Calculated properties

We ran r2SCAN+rVV10 shifted to the HSE06 gap on C7H5FN2S (P21/c) and found that its n(0) is 1.90, its high-frequency relative permittivity is 3.62, its 589 nm refractive index is 1.97, its birefringence in the long-wavelength limit is 0.431, its optical anisotropy Δn (589 nm) is 0.499 and its Abbe number is 17.